First-principles data

FePt$_4$Pd$_3$ (I4/mmm, #139) by DFT-LDA → net magnetic moment 0.00 μB per formula unit
Co$_3$In$_2$P$_4$ (Pmc2$_1$, #26) by r2SCAN+rVV10 → total magnetic moment per formula unit 0.00 μB
AgMg$_6$GaSe$_8$ (F-43m, #216) by r²SCAN → magnetic moment 0.00 μB/formula unit
ZrMnB$_4$ (Pbam, #55) by r²SCAN → magnetic moment 0.00 μB per formula unit
RbCuFe(PO$_4$)$_2$ (P2$_1$/c, #14) by r2SCAN+U → total spin moment 0.00 μB per formula unit
C4H12Br4FeAs (F-43m) by DFT-LDA (remark: another spin order may be lower) → net magnetic moment 5.00 μB/formula unit
ε-FeSi (P213) by HSE (remark: in its own antiferromagnetic order) → magnetic moment 0.00 μB per formula unit
ScNb$_3$O$_8$ (P-4m2, #115) by r²SCAN → magnetic moment per formula unit 0.00 μB
Ra3ZrO5 (P4/mmm) by r²SCAN → magnetic moment 0.00 μB per formula unit
Fe$_2$NiPtGe$_8$ (Immm, #71) by HSE (remark: another spin order may be lower) → total magnetic moment 2.12 μB/formula unit
Cu7TlSn (P4/nmm) by r²SCAN → total magnetic moment 0.00 μB/formula unit
SrCa$_3$GeSi (R-3m, #166) by HSE → magnetic moment 0.00 μB per formula unit
La$_2$NiO$_2$ (I4/mmm, #139) by PBEsol+SOC (remark: doubtful: the cell's symmetry or starting geometry may have kept it from a lower structure) → total magnetic moment 0.00 μB per formula unit
Cu$_3$AlO$_6$ (R-3m, #166) by r²SCAN → total spin moment per formula unit 0.00 μB
Cu$_5$O$_8$ (F-43m, #216) by PBEsol+SOC (remark: another spin order may be lower) → net magnetic moment 4.62 μB per formula unit
Sc$_2$InS (R-3m, #166) by r²SCAN → magnetic moment 0.00 μB/formula unit
NaScF4 (P4/nbm) by r²SCAN → total spin moment per formula unit 0.00 μB
MgAl$_3$GeN$_5$ (P2$_1$, #4) by GGA-PBEsol → total spin moment 0.00 μB/formula unit
Ti6GaSn (P-3m1) by GGA-PBE → net magnetic moment 0.00 μB per formula unit
TiAsSe (Immm, #71) by r2SCAN+rVV10 → net moment 0.00 μB/formula unit
CoPt$_3$ (Pm-3m, #221) by LDA (VWN) → magnetic moment per formula unit 2.70 μB
Sr$_2$ZrRuO$_6$ (C2/m, #12) by GGA-PBE (remark: another spin order may be lower) → net magnetic moment 2.0 μB/formula unit
B1 ZnO by HSE → magnetic moment 0.00 μB per formula unit
Mg$_2$Zr$_3$ (P-3m1, #164) by r2SCAN+rVV10 → total spin moment 0.00 μB per formula unit